Simulation summary

r2SCAN+rVV10 run on cubic Cs2LiCmI6 (space group Fm-3m) finished: principal EFG component V_zz at the Cs site = 0.00 ×10²¹ V/m², principal EFG component V_zz at the Li site = 0.00 ×10²¹ V/m², V_zz at the Cm site = 0.00 ×10²¹ V/m², principal EFG component V_zz at the I site = 13.8 ×10²¹ V/m², I quadrupolar asymmetry parameter η_Q = 0.00, magnitude of C_Q(I) = 230 MHz